Simulation summary

GaGe (No. 8) / DFT (PBEsol) / volume 20.8 Å³ per atom
Mo2S2SeTe, nanosheet, +2.4% in-plane biaxial strain / HSE12s / computed smallest direct gap 1.509 eV